Simulation summary

Ca2Ge3O8 (C2/m) (temperature: 300) was studied in r2SCAN meta-GGA, where its c-axis κ_lat at 300 K from first-principles Boltzmann transport (r²SCAN) equals 10.11 W m-1 K-1.
CuGaTeS (Cc) (temperature: 300) was studied in r2SCAN meta-GGA, where its c-axis κ_lat at 300 K from first-principles Boltzmann transport (r²SCAN) equals 8.90 W m-1 K-1.
Within r2SCAN meta-GGA, Cu₂CdSiTe₄ (I-4) (temperature: 300) is found to have a c-axis κ_lat at 300 K from first-principles Boltzmann transport (r²SCAN) of 3.25 W m-1 K-1.
Within r2SCAN meta-GGA, La2Sn2O7 (Fd-3m) (temperature: 300) is found to have a c-axis κ_lat at 300 K from first-principles Boltzmann transport (r²SCAN) of 7.36 W m-1 K-1.
Within r2SCAN meta-GGA, behierite (TaBO₄) (temperature: 300, grain: 20) is found to have a c-axis κ_lat at 300 K from first-principles Boltzmann transport (r²SCAN) of 52.03 W m-1 K-1.
Cs₂PbGe (P-42c) (temperature: 300) was studied in r2SCAN meta-GGA, where its c-axis κ_lat at 300 K from first-principles Boltzmann transport (r²SCAN) equals 0.15 W m-1 K-1.
LuGaO₃ (P6₃cm) (temperature: 300) was studied in r2SCAN meta-GGA, where its c-axis κ_lat at 300 K from first-principles Boltzmann transport (r²SCAN) equals 17.21 W m-1 K-1.
Be2GeO4 (R-3) (temperature: 300) was studied in r2SCAN meta-GGA, where its c-axis κ_lat at 300 K from first-principles Boltzmann transport (r²SCAN) equals 41.08 W m-1 K-1.